First-principles data

[r²SCAN] ZrMoAl in Imma: field gradient Vzz (Zr) = -3.18 ×10²¹ V/m², field gradient's asymmetry (Zr) = 0.55, quadrupole coupling size (Zr) = 13.5 MHz, highest NQR line (Zr) = 3.85 MHz, field gradient Vzz (Mo) = 5.02 ×10²¹ V/m², field gradient's asymmetry (Mo) = 0.31
[r²SCAN] Mn3Fe in Cmcm: magnetisation = 1.14 T, spin polarisation at Fermi level = -30 %